Calculated properties

crystal; symmetry; case; method; remark; result
C₁₈H₂₄CuN₁₂O₁₀V₂; P-1, triclinic; -; r²SCAN+rVV10 shifted to the HSE06 gap; -; "photon energy at which the direct absorption coefficient reaches 1 μm⁻¹ 4.31 eV; computed onset–gap separation (E_onset − E_gap) 0.05 eV; photon energy at which the direct absorption coefficient reaches 10 μm⁻¹ 5.24 eV; optical absorption coefficient for vertical transitions at a wavelength of 589 nm 0.00 per μm; ideal solar cell efficiency for a 0.5 μm thick absorber with direct absorption only 0.0 %"
PdHfAs; P-62m, hexagonal; -; r2SCAN meta-GGA; -; "average QTAIM atomic volume of Hf 14.3 Å³; average QTAIM atomic volume of Pd 17.8 Å³; average QTAIM atomic volume of As 18.9 Å³"
FeMn₂; Cmcm, orthorhombic; -; r²SCAN+SOC; -; spin magnetization μ₀M 0.70 T
Sn₂Zn₂KRb₃; Pm, monoclinic; -; r2SCAN meta-GGA; -; "E above hull 2 meV/atom; cohesive energy (E_coh) 1.81 eV per atom; density ρ 3.57 g/cm³; ΔHf (incl. SOC) -0.237 eV per atom"
Ti3Mn5B2; P4/mbm; -; r2SCAN meta-GGA; -; "boron electric field gradient (Vzz) -0.49 ×10²¹ V/m²; quadrupole asymmetry parameter for boron 0.04; B quadrupolar coupling constant CQ (absolute value) 0.484 MHz; highest B NQR frequency 0.242 MHz"
MoCsBr₆; C2/c, monoclinic; -; r²SCAN+U+rVV10; -; "second-order elastic constant C11 29.7 GPa; second-order elastic constant C12 9.1 GPa; second-order elastic constant C13 9.4 GPa; second-order elastic constant C22 25.4 GPa; second-order elastic constant C23 9.8 GPa; second-order elastic constant C33 27.0 GPa"
Ni₃O₈; R-3, rhombohedral; -; r²SCAN+U; -; "worst-axis resistivity scaling figure of merit ρ0 × λ 21.5 ×10⁻¹⁶ Ω m²; current spin polarisation P 44 %"
wurtzite AlN; -; boron-on-aluminum substitution paired with a lithium-on-aluminum substitution; PBE0; -; "binding energy Eb (> 0 is attractive) for B_Al⁰ + Li_Al⁰ → (B_Al–Li_Al)⁰ 0.52 eV; binding energy Eb (> 0 is attractive) for B_Al⁰ + Li_Al⁻¹ → (B_Al–Li_Al)⁻¹ 0.46 eV; binding energy Eb (> 0 is attractive) for B_Al⁰ + Li_Al⁻² → (B_Al–Li_Al)⁻² 0.18 eV"
AgPd₂; C2/m, monoclinic; -; r2SCAN meta-GGA; -; "ε1 at 633 nm -6.7; ε″(633 nm) 18"
Sc₄YLa₃O₁₂; Pm, monoclinic; -; r2SCAN meta-GGA; -; "wavenumber ν̃ of the most intense IR line 359 1/cm; highest infrared intensity among the vibrational modes 2230 km/mol; total integrated IR intensity 22079 km/mol; highest longitudinal-optic (LO) polar mode frequency 669 1/cm"
Ba3Sc2F12; P4/mbm; -; r2SCAN meta-GGA; -; "high-frequency edge of the phonon DOS 537 1/cm; maximum ωLO(Γ) 533 1/cm; average phonon frequency 245 1/cm; Debye temp. (from avg. phonon frequency) 470 K; widest phononic band gap 0 1/cm; zero-point vibrational energy 45.6 meV/atom"
GaPt₃Pd₂; C2/m, monoclinic; -; r2SCAN meta-GGA; -; "ε2^inter(3 eV) 11; ε2^inter(5 eV) 5.7"
cuprite Cu₂O; -; magnesium-on-copper substitution paired with a zinc-on-copper substitution; HSE06 hybrid DFT; the host may rearrange around Mg_Cu–Zn_Cu(0); "binding energy Eb (> 0 is attractive) for EF at midgap 0.40 eV; binding energy Eb (> 0 is attractive) for neutral pair from neutral constituents 1.31 eV"
Ni3Cu; P63/mmc; -; r²SCAN+SOC; -; spin magnetization μ₀M 0.51 T
RbBaBi2MnFe3O10; Pmm2; -; r2SCAN meta-GGA; -; E_form -1.77 eV per atom
ordered CdSe₀.₅Te₀.₅; P3m1, trigonal; -; r2SCAN meta-GGA; without LO-TO splitting; highest Γ-point phonon frequency 173 1/cm
Zn₄Ir₄Sr₃; I-43m, cubic; -; r2SCAN meta-GGA; -; "reflectance at a wavelength of 450 nm 52 %; reflectance at a wavelength of 550 nm 65 %; reflectance at a wavelength of 633 nm 66 %; reflectance at a wavelength of 650 nm 66 %"
Co₂Zr₄Hf₃; C2/m, monoclinic; -; r2SCAN meta-GGA; -; "bare Drude plasma energy 2.54 eV; smallest eigenvalue of the unscreened plasma frequency tensor 1.88 eV; position of the lowest plasmon resonance 16.65 eV; solar absorptance of an opaque sample 41 %; visible light transmittance of a 10 nm film 21 %; width of the hyperbolic frequency range 0.00 eV"
SrPuO₈Se₂; P-1, triclinic; -; r²SCAN+U; -; "computed minimum direct band gap 1.62 eV; computed electronic band gap Eg with SOC included 1.58 eV"
GaIr₅Hf₂; Pbam, orthorhombic; -; r2SCAN meta-GGA; -; worst-axis resistivity scaling figure of merit ρ0 × λ 31.2 ×10⁻¹⁶ Ω m²
CaFeIrGe2; I-4m2; +0.75% biaxial strain in the (100) plane; r2SCAN meta-GGA; -; "length of lattice vector c 10.79 Å; density ρ 8.121 g/cm³; mean nearest-neighbour distance 2.595 Å; d_min(Fe–first shell) 2.457 Å; longest Fe–X distance (X = first-shell neighbor) 2.471 Å; lattice strain perpendicular to the (100) planes -0.643 %"
MgBaSe₂; P6₃/mmc, hexagonal; -; SG4; -; lowest ω_opt(Γ) (< 0 if imaginary) 48.88 1/cm
Zn₂TiSc; P4/mmm, tetragonal; -; r2SCAN meta-GGA; -; "ε2^inter(3 eV) 12; ε2^inter(5 eV) 6.4"
AlTiAu₂; P4/mmm, tetragonal; -; HSE06 hybrid DFT; -; "electronic DOS in a window of about ±0.2 eV centered on the Fermi energy 0.350 states/eV per atom; spin polarization near EF 12.05 %; largest atomic spin magnetic moment 1.017 μ_B"